rhombohedral AlB4As5 in R3m by DFT-r2SCAN => theoretical density 4.803 g/cm³, avg. NN distance rNN 2.101 Å, cell length a 3.494 Å, lattice parameter c 43.65 Å, average As-site bond length (first coordination sphere) 2.113 Å
monoclinic Pt2SnO6 in C2/m, calculated at 600 K by r2SCAN+rVV10 => lattice thermal conductivity κL in the a direction 18 W/(m K), κ_lat (b axis) 44 W/(m K), κ_lat (c axis) 15 W/(m K)